formula; functional; remark; result
amorphous Zr50Bi30Ti20 oxide; r2SCAN+rVV10; a learned potential made the glass; "specific heat capacity in the harmonic approximation at 100 K 0.162 J/(g K); specific heat capacity in the harmonic approximation at 150 K 0.240 J/(g K); specific heat capacity in the harmonic approximation at 200 K 0.299 J/(g K); specific heat capacity in the harmonic approximation at 250 K 0.343 J/(g K); specific heat capacity in the harmonic approximation at 300 K 0.374 J/(g K); specific heat capacity in the harmonic approximation at 400 K 0.413 J/(g K)"
Nb0.45Hf0.44Ta0.11O2.28 glass; r2SCAN+rVV10; a learned potential made the glass; "specific heat capacity in the harmonic approximation at 100 K 0.142 J/(g K); specific heat capacity in the harmonic approximation at 150 K 0.213 J/(g K); specific heat capacity in the harmonic approximation at 200 K 0.269 J/(g K); specific heat capacity in the harmonic approximation at 250 K 0.312 J/(g K); specific heat capacity in the harmonic approximation at 300 K 0.343 J/(g K); specific heat capacity in the harmonic approximation at 400 K 0.385 J/(g K)"
amorphous Al70Si25Zr5 oxide; r2SCAN+rVV10; a learned potential made the glass; "specific heat capacity in the harmonic approximation at 100 K 0.228 J/(g K); specific heat capacity in the harmonic approximation at 150 K 0.388 J/(g K); specific heat capacity in the harmonic approximation at 200 K 0.528 J/(g K); specific heat capacity in the harmonic approximation at 250 K 0.644 J/(g K); specific heat capacity in the harmonic approximation at 300 K 0.737 J/(g K); specific heat capacity in the harmonic approximation at 400 K 0.869 J/(g K)"
Ge0.25As0.45Se0.3 glass; r2SCAN+rVV10; a learned potential made the glass; "specific heat capacity in the harmonic approximation at 500 K 0.323 J/(g K); specific heat capacity in the harmonic approximation at 600 K 0.325 J/(g K)"